BEEF-vdW gives Al$_{2}$MgSc [P4/mmm] a total magnetic moment of 0.00 μB per formula unit.
PBEsol+SOC predicts that ferric oxide [R-3c] (remark: other calculations of this phase find no net moment) has a total magnetic moment of 2.00 μB per formula unit.
DFT-r2SCAN gives Fe$_{7}$Ni [Fm-3m] (remark: not the ground state) a total magnetic moment of 20.37 μB per formula unit.
DFT-r2SCAN gives BaCr$_{2}$Mo$_{2}$O$_{11}$ [R-3m] a total magnetic moment of 0.00 μB per formula unit.
r²SCAN+rVV10 gives GeLi$_{3}$Pd [P6$_{3}$mc] a total magnetic moment of 0.00 μB per formula unit.
r²SCAN+rVV10 gives GaNb$_{6}$Sn [Pm-3] (remark: the magnetic order is undecided) a total magnetic moment of 1.65 μB per formula unit.
DFT-HSE06 gives Na2NiGaF7 [Imma] (remark: not the ground state) a total magnetic moment of 2.00 μB per formula unit.
DFT-r2SCAN predicts that Fe$_{2}$PtW [P4/mmm] has a total magnetic moment of 0.00 μB per formula unit.